DFT results

| compound | space group | theory | result | measured |
|---|---|---|---|---|
| HfTeO5 | C2/c | Boltzmann equation in r²SCAN | proportion of κ_L due to wave-like phonon tunnelling at room temperature (Boltzmann equation, r2SCAN) 3.96 %; ratio of maximum to minimum directional lattice thermal conductivity at room temperature from the Boltzmann transport equation with the r2SCAN functional 2.48; lattice thermal conductivity along the least conductive direction at room temperature (BTE, r2SCAN) 8.08 W/mK; average phonon linewidth-to-frequency ratio at room temperature from the Boltzmann transport equation with r2SCAN 1.54 %; orientationally averaged κ_lat at room temperature from r2SCAN 12.5 W/mK | - |
| zinc-blende MgS | - | Boltzmann equation in r²SCAN | proportion of κ_L due to wave-like phonon tunnelling at room temperature (Boltzmann equation, r2SCAN) 0.00 %; ratio of maximum to minimum directional lattice thermal conductivity at room temperature from the Boltzmann transport equation with the r2SCAN functional 1.00; lattice thermal conductivity along the least conductive direction at room temperature (BTE, r2SCAN) 43.36 W/mK; average phonon linewidth-to-frequency ratio at room temperature from the Boltzmann transport equation with r2SCAN 0.60 %; orientationally averaged κ_lat at room temperature from r2SCAN 43.0 W/mK | - |
| DySi3O | P21/m | Boltzmann equation in r²SCAN+rVV10 | proportion of κ_L due to wave-like phonon tunnelling at room temperature (Boltzmann equation, r2SCAN) 2.42 %; κ_L,max/κ_L,min (r2SCAN+vdW, 300 K) 8.3; minimum over directions of the lattice thermal conductivity (LTC) at room temperature using r²SCAN with a dispersion correction 2.29 W/mK; r2SCAN+vdW average phonon linewidth-to-frequency ratio at room temperature 0.8 %; average lattice thermal conductivity at room temperature from the Boltzmann transport equation with r2SCAN 10.66 W/mK | - |
| Ti3Al2O | P4132 | Boltzmann equation in r²SCAN | proportion of κ_L due to wave-like phonon tunnelling at room temperature (Boltzmann equation, r2SCAN) 2.00 %; average phonon linewidth-to-frequency ratio at room temperature from the Boltzmann transport equation with r2SCAN 0.40 % | - |
| Ga2SiSe | I-42d | Boltzmann equation in r²SCAN | proportion of κ_L due to wave-like phonon tunnelling at room temperature (Boltzmann equation, r2SCAN) 1.18 %; ratio of maximum to minimum directional lattice thermal conductivity at room temperature from the Boltzmann transport equation with the r2SCAN functional 1.10; lattice thermal conductivity along the least conductive direction at room temperature (BTE, r2SCAN) 10.74 W/mK; average phonon linewidth-to-frequency ratio at room temperature from the Boltzmann transport equation with r2SCAN 0.83 %; average lattice thermal conductivity at room temperature from the Boltzmann transport equation with r2SCAN 11.46 W/mK | - |
| CdBeGe2P4 | I-4 | Boltzmann equation in r²SCAN | proportion of κ_L due to wave-like phonon tunnelling at room temperature (Boltzmann equation, r2SCAN) 0.28 %; ratio of maximum to minimum directional lattice thermal conductivity at room temperature from the Boltzmann transport equation with the r2SCAN functional 1.22; lattice thermal conductivity along the least conductive direction at room temperature (BTE, r2SCAN) 17.59 W/mK; average phonon linewidth-to-frequency ratio at room temperature from the Boltzmann transport equation with r2SCAN 0.47 %; average lattice thermal conductivity at room temperature from the Boltzmann transport equation with r2SCAN 20.17 W/mK | - |
| MgAg2GeTe4 | I-42m | Boltzmann equation in r²SCAN | proportion of κ_L due to wave-like phonon tunnelling at room temperature (Boltzmann equation, r2SCAN) 8.66 %; ratio of maximum to minimum directional lattice thermal conductivity at room temperature from the Boltzmann transport equation with the r2SCAN functional 1.41; lattice thermal conductivity along the least conductive direction at room temperature (BTE, r2SCAN) 0.88 W/mK; average phonon linewidth-to-frequency ratio at room temperature from the Boltzmann transport equation with r2SCAN 4.30 %; orientationally averaged κ_lat at room temperature from r2SCAN 1.1 W/mK | - |
| wurtzite CdSe | P63mc | Boltzmann equation in r²SCAN+rVV10 | proportion of κ_L due to wave-like phonon tunnelling at room temperature (Boltzmann equation, r2SCAN) 1.17 %; κ_L,max/κ_L,min (r2SCAN+vdW, 300 K) 1.12; minimum over directions of the lattice thermal conductivity (LTC) at room temperature using r²SCAN with a dispersion correction 5.11 W/mK; r2SCAN+vdW average phonon linewidth-to-frequency ratio at room temperature 2.7 %; average lattice thermal conductivity at room temperature from the Boltzmann transport equation with r2SCAN 5.32 W/mK | thermal conductivity = 0.09 W/(cm K) (wurtzite, 300 K) |
| MgGeP2 | I-42d | Boltzmann equation in r²SCAN+rVV10 | proportion of κ_L due to wave-like phonon tunnelling at room temperature (Boltzmann equation, r2SCAN) 0.95 %; ratio of maximum to minimum directional lattice thermal conductivity at room temperature from the Boltzmann transport equation with the r2SCAN functional 1.14; lattice thermal conductivity along the least conductive direction at room temperature (BTE, r2SCAN) 21.69 W/mK; average phonon linewidth-to-frequency ratio at room temperature from the Boltzmann transport equation with r2SCAN 0.70 %; average lattice thermal conductivity at room temperature from the Boltzmann transport equation with r2SCAN 22.73 W/mK | - |
| Al2SrO4 | P21/m | Boltzmann equation in r²SCAN | proportion of κ_L due to wave-like phonon tunnelling at room temperature (Boltzmann equation, r2SCAN) 3.35 %; ratio of maximum to minimum directional lattice thermal conductivity at room temperature from the Boltzmann transport equation with the r2SCAN functional 2.08; lattice thermal conductivity along the least conductive direction at room temperature (r2SCAN) 9.90 W/mK; average phonon linewidth-to-frequency ratio at room temperature from the Boltzmann transport equation with r2SCAN 1.15 %; average lattice thermal conductivity at room temperature from the Boltzmann transport equation with r2SCAN 14.88 W/mK | - |
| MoGd2O6 | C2/c | Boltzmann equation in r²SCAN | proportion of κ_L due to wave-like phonon tunnelling at room temperature (Boltzmann equation, r2SCAN) 20.00 %; mean relative phonon linewidth at room temperature (r2SCAN) 2.5 % | - |